Formula & Symmetry & Functional & Result \\
\hline
tetragonal Hg$_{6}$S$_{5}$Se & P$\bar{4}$m2, No. 115 & DFT (PBEsol) & volume of the unit cell (Z = 1) 311.0 Å³ \\
tetragonal Cu$_{5}$Co$_{3}$PtNi & P4mm, No. 99 & DFT (PBEsol) & volume of the unit cell (10 atoms) 114.8 Å³; volume per atom 11.48 Å³ \\
tetragonal SrCaAg$_{2}$F$_{8}$ & I422, No. 97 & DFT (PBEsol) & volume of the unit cell 346.5 Å³; number of formula units Z 2 \\
PrC12Br2 & #69 & r²SCAN+rVV10 & volume of the unit cell (120 atoms) 1704 Å³; volume per atom 14.20 Å³ \\
monoclinic Co$_{3}$Tl$_{2}$O$_{8}$ & C2/m, No. 12 & r²SCAN+rVV10 & volume of the unit cell 282.6 Å³; number of formula units Z 2 \\
monoclinic SrGdMnGaO$_{6}$ & P2$_{1}$, No. 4 & r²SCAN+U & volume of the unit cell (20 atoms) 222.6 Å³ \\
tetragonal Na$_{2}$BrCl & P4/mmm, No. 123 & DFT (PBEsol) & volume of the unit cell 96.77 Å³; number of formula units Z 1; volume per atom 24.19 Å³ \\
Ta & Im-3m & spline MEAM (force field) & volume of the unit cell (2 atoms) 36.71 Å³ \\
trigonal CuScTi$_{2}$S$_{6}$ & P312, No. 149 & r2SCAN meta-GGA & volume of the unit cell 187.4 Å³; number of formula units Z 1 \\
orthorhombic CeFeGe$_{2}$ & Cmcm, No. 63 & HSE06 hybrid DFT & volume of the unit cell 282.1 Å³; number of atoms in the cell 16 \\
PbSnTe2 & R-3m & DFT (PBE) & volume of the unit cell (hexagonal axes, 12 atoms) 408.4 Å³ \\
cubic Na$_{6}$AsPO$_{8}$ & P23, No. 195 & r2SCAN meta-GGA & volume of the unit cell 211.4 Å³; number of atoms in the cell 16 \\
monoclinic IrNi$_{3}$Ge$_{2}$Si$_{2}$ & Pm, No. 6 & MACE-MPA-0 (machine-learned potential) & volume of the unit cell (Z = 1) 108.1 Å³ \\
ScLa2Y & I-4m2 & r²SCAN+SOC & volume of the unit cell (8 atoms) 263.5 Å³ \\
tetragonal BaPtSnSi$_{2}$ & I4mm, No. 107 & HSE06 hybrid DFT & volume of the unit cell (10 atoms) 220.0 Å³ \\
tetragonal Cs$_{2}$AuSbBr$_{6}$ & P4/mmm, No. 123 & PET-MAD-S 1.6 (machine-learned potential) & volume of the unit cell 362.6 Å³; number of formula units Z 1 \\
CaMg5Ga2 & C2/m & r2SCAN meta-GGA & volume of the unit cell 366.3 Å³; number of formula units Z 2 \\
SiC & Iba2 & DFT-LDA & volume of the unit cell (16 atoms) 155.4 Å³; volume per atom 9.715 Å³ \\
monoclinic PaS$_{3}$ & P2$_{1}$/m, No. 11 & r²SCAN+rVV10 & volume of the unit cell 365.1 Å³; number of formula units Z 4; volume per atom 22.82 Å³ \\
rhombohedral perovskite CsGeI$_{3}$ & - & PBE+D3 & volume of the unit cell (hexagonal axes, Z = 3) 652.4 Å³ \\
GaNbO4 & Pmc21 & MACE-MPA-0 (machine-learned potential) & volume of the unit cell (Z = 2) 154.0 Å³ \\
Br2I2ORbTa & C2, #5 & r²SCAN+D3(BJ) & volume of the unit cell 434.6 Å³; number of formula units Z 2 \\
tetragonal ScPd$_{5}$Sn & P4/mmm, No. 123 & r2SCAN meta-GGA & volume of the unit cell 119.8 Å³; number of atoms in the cell 7 \\
Ga2AuBi3 & P6/mmm & DFT (PBEsol) & volume of the unit cell (6 atoms) 148.8 Å³ \\
CdSn3Se4 & Pm-3m & PET-OMAD-S (machine-learned potential) & volume of the unit cell 202.4 Å³; number of atoms in the cell 8 \\
tetragonal Mg$_{3}$ZnO$_{4}$ & P4/mmm, No. 123 & rigid-ion Morse (force field) & volume of the unit cell 75.28 Å³; number of formula units Z 1 \\
anti-CdI2-type Ti$_{2}$O & - & r²SCAN+D3(BJ)-ATM & volume of the unit cell (Z = 1) 35.99 Å³ \\
monoclinic Tl$_{2}$Sc$_{2}$NpS$_{6}$ & C2/m, No. 12 & r²SCAN+rVV10 & volume of the unit cell (Z = 2) 566.3 Å³ \\
rock-salt TiN & - & DFT-LDA & volume of the unit cell 72.72 Å³; number of atoms in the cell 8 \\
tetragonal ZrOS & P4/nmm, No. 129 & HSE06 hybrid DFT & volume of the unit cell (6 atoms) 81.42 Å³; volume per atom 13.57 Å³ \\
monoclinic Li$_{2}$SeO$_{3}$ & Cc, No. 9 & MACE-MPA-0 (machine-learned potential) & volume of the unit cell 290.8 Å³; number of atoms in the cell 24 \\
Ti4VIn3 & P4/mmm & r2SCAN meta-GGA & volume of the unit cell 144.6 Å³; number of formula units Z 1 \\